Computed values

| compound | symmetry | theory | unit cell volume (32 atoms) [Å³] |
|---|---|---|---|
| LiInNb2N4 | F222 | PBE | 352.9 |